{"compound": "MgPdPt", "space_group": "Pm", "method": "r2SCAN meta-GGA", "energy above the hull (EAH) [meV per atom]": 36, "cohesive energy Ec [eV per atom]": 4.45, "electronic DOS g(EF) [per eV per atom]": 0.39, "unenhanced Sommerfeld coefficient γ [mJ/(mol K²)]": 2.76, "mass per unit volume [g cm⁻³]": 11.8, "DFT+SOC formation energy [eV per atom]": -0.601}
{"compound": "Zr2Zn3Ga", "space_group": "Fmmm", "method": "r2SCAN meta-GGA", "energy above the hull (EAH) [meV per atom]": 0.0, "cohesive energy Ec [eV per atom]": 3.57, "electronic DOS g(EF) [per eV per atom]": 0.42, "unenhanced Sommerfeld coefficient γ [mJ/(mol K²)]": 5.94, "mass per unit volume [g cm⁻³]": 7.28}